Computed values

DFT (r2SCAN) run on Sc4In (space group I4/m, no. 87) finished: real dielectric function ε_1(633 nm) = -3.9, ε″(633 nm) = 20
DFT (r2SCAN) run on Sc3GaO (space group C2/m, no. 12) finished: real dielectric function ε_1(633 nm) = 0.66, ε″(633 nm) = 16
DFT (r2SCAN) run on MgPtAl5 (space group P4/mmm, no. 123) finished: real dielectric function ε_1(633 nm) = -19, ε″(633 nm) = 32
DFT (r2SCAN) run on V3CoRu2 (space group P4/mmm, no. 123) finished: real dielectric function ε_1(633 nm) = 22, ε″(633 nm) = 44
DFT (r2SCAN) run on CuAg2Al6 (space group Immm) finished: real dielectric function ε_1(633 nm) = 2.3, ε″(633 nm) = 8.2
DFT (r2SCAN) run on Zr3Ni2RhGa3 (space group P-62m) finished: real dielectric function ε_1(633 nm) = 16, ε″(633 nm) = 21
DFT (r2SCAN) run on Cu7Ag (space group Fm-3m, no. 225) finished: real dielectric function ε_1(633 nm) = -10, ε″(633 nm) = 7.5
DFT (r2SCAN) run on LaZrRh (space group P4/nmm) finished: real dielectric function ε_1(633 nm) = 1.6, ε″(633 nm) = 17